Computed values

When Fd-3m Si(111) on R-3m La2GeI2(0001) is calculated with r²SCAN+rVV10, the shortest distance across is 3.46 Å. We ran r²SCAN+rVV10 on the cubic ScAl₃(100)/orthorhombic CaCl₂(010) interface and found that its shortest distance across is 2.55 Å and its interface dipole is 0.45 eV. We ran r²SCAN+rVV10 on the cubic CoSi₂(110)/C-type Lu₂O₃(110) interface and found that its shortest distance across is 1.68 Å and its interface dipole is 2.44 eV. We ran r²SCAN+rVV10 on the CsCl-type HoHg(111)/antifluorite Li₂O(111) interface and found that its shortest distance across is 2.18 Å and its interface dipole is 2.42 eV. We ran r²SCAN+rVV10 on R-3m Sb(0001) on R-3c Fe2O3(0001) and found that its shortest distance across is 2.67 Å and its interface dipole is 0.18 eV. When the cubic LuS(100)/rhombohedral LaAlO₃(011̄2) interface is calculated with r²SCAN+rVV10, the shortest distance across is 2.00 Å. When the cubic GaSb(110)/cuprite Cu₂O(110) interface is calculated with r²SCAN+rVV10, the shortest distance across is 1.98 Å. We ran r²SCAN+rVV10 on the cubic GaSb(100)/cubic InP(100) interface, lattice match 2 and found that its shortest distance across is 2.39 Å. We ran r²SCAN+rVV10 on the tetragonal MoSi₂(101)/tetragonal CuInS₂(101) interface and found that its shortest distance across is 2.17 Å and its interface dipole is 0.36 eV. When the NiAs-type RhTe(101̄0)/cubic ZnGa₂O₄(110) interface is calculated with r²SCAN+rVV10, the shortest distance across is 2.04 Å and the interface dipole is -0.899 eV. We ran r²SCAN+rVV10 on Pnma TiSi(210) on Pnma Ca2Sn(100) and found that its shortest distance across is 2.76 Å and its interface dipole is 2.01 eV. We ran r²SCAN+rVV10 on the rhombohedral AlF₃(0001)/monoclinic Nb₂O₅(100) interface and found that its shortest distance across is 1.85 Å. We ran r²SCAN+rVV10 on the cubic SiC₂N₄(110)/anti-Ruddlesden-Popper Ca₄P₂O(001) interface, lattice match 2 and found that its shortest distance across is 1.88 Å. When the bcc Nb(110)/monoclinic In₂Ge₂O₇(110) interface is calculated with r²SCAN+rVV10, the shortest distance across is 2.12 Å and the interface dipole is 0.140 eV. We ran r²SCAN+rVV10 on the orthorhombic V₃B₄(001)/cubic SrTe(100) interface and found that its shortest distance across is 2.89 Å and its interface dipole is 1.30 eV. We ran r²SCAN+rVV10 on the tetragonal Fe₂B(001)/tetragonal Zr₃GeO₈(001) interface and found that its shortest distance across is 1.90 Å and its interface dipole is -0.0306 eV. When the cubic Cu₃TaSe₄(110)/pyrochlore La₂Zr₂O₇(110) interface is calculated with r²SCAN+rVV10, the shortest distance across is 1.89 Å. When P-31m Ta2N(10-10) on Fd-3m C(110) is calculated with r²SCAN+rVV10, the shortest distance across is 2.05 Å. We ran r²SCAN+rVV10 on the cubic Cu₃VS₄(110)/rhombohedral MgPdF₆(011̄2) interface and found that its shortest distance across is 1.92 Å. We ran r²SCAN+rVV10 on the tetragonal TiGa₃(112)/tetragonal MgH₂(100) interface and found that its shortest distance across is 1.76 Å and its interface dipole is 0.50 eV. When Pm-3m HfRu(110) on Fd-3m C(110), fit 3 is calculated with r²SCAN+rVV10, the shortest distance across is 2.08 Å. We ran r²SCAN+rVV10 on P63/mmc Ho(10-11) on F-43m ScAuSn(110) and found that its shortest distance across is 2.83 Å and its interface dipole is -1.00 eV. When Pm-3m CoAl(110) on R-3m NaInSe2(01-12), fit 3 is calculated with r²SCAN+rVV10, the shortest distance across is 2.28 Å and the interface dipole is 0.262 eV. We ran r²SCAN+rVV10 on the cubic LuPd(110)/rhombohedral Ni₃S₂(011̄2) interface and found that its shortest distance across is 2.43 Å. We ran r²SCAN+rVV10 on the α-W(110)/cubic BP(110) interface and found that its shortest distance across is 2.22 Å and its interface dipole is -0.0893 eV. We ran r²SCAN+rVV10 on Pm-3m FeNi3(110) on P6/mmm Li3N(10-10) and found that its shortest distance across is 2.10 Å and its interface dipole is 2.83 eV. We ran r²SCAN+rVV10 on Pm-3m NdHg(100) on Pbam Bi2Al4O9(010) and found that its shortest distance across is 2.21 Å and its interface dipole is 0.57 eV. When P63/mmc AuSn(0001) on P-3m1 Ge2Sb2Te5(0001) is calculated with r²SCAN+rVV10, the shortest distance across is 2.96 Å and the interface dipole is 0.24 eV. We ran r²SCAN+rVV10 on the B2 HoRh(111)/hexagonal MoS₂(0001) interface and found that its shortest distance across is 2.30 Å and its interface dipole is -0.72 eV. When the tetragonal TaP(001)/hexagonal Ru(0001) interface, lattice match 2 is calculated with r²SCAN+rVV10, the shortest distance across is 2.57 Å and the contact potential is -0.695 eV. When the orthorhombic BaAg₂(011)/tetragonal Zr₃GeO₈(101) interface is calculated with r²SCAN+rVV10, the shortest distance across is 2.55 Å and the interface dipole is -0.52 eV. When the fcc Pd(111)/orthorhombic Y₃GaO₆(110) interface is calculated with r²SCAN+rVV10, the shortest distance across is 2.14 Å and the interface dipole is 1.69 eV.